Computed values

## barium titanium sulfide (BaTi$_8$S$_{16}$) (P$\bar{3}$m1, No. 164)
r2SCAN+rVV10 results
wavelength (dip in reflectance): 400 nm
reflectance (dip in reflectance): 21 %

## Ca2AgGa3 (Fmmm)
DFT-r2SCAN results
wavelength (dip in reflectance): 430 nm
reflectance (dip in reflectance): 44 %

## Ti2NbRh3 (P4/mmm)
DFT-r2SCAN results
wavelength (dip in reflectance): 490 nm
reflectance (dip in reflectance): 50 %

## FeCo$_5$ intermetallic (Cmmm, No. 65)
DFT-r2SCAN results
wavelength (dip in reflectance): 440 nm
reflectance (dip in reflectance): 55 %

## La6PdSe5 (C2/m)
r2SCAN+rVV10 results
wavelength (dip in reflectance): 580 nm
reflectance (dip in reflectance): 16 %

## indium gallium rhodium sulfide (InGaRhS$_4$) (Imma, No. 74)
DFT-r2SCAN results
wavelength (dip in reflectance): 720 nm
reflectance (dip in reflectance): 21 %

## Sc$_4$FeCo intermetallic (P4/mmm, No. 123)
DFT-r2SCAN results
wavelength (dip in reflectance): 410 nm
reflectance (dip in reflectance): 42 %

## calcium nickel copper phosphide (Ca$_2$Ni$_3$CuP$_4$) (P$\bar{4}$m2, No. 115)
DFT-r2SCAN results
wavelength (dip in reflectance): 450 nm
reflectance (dip in reflectance): 26 %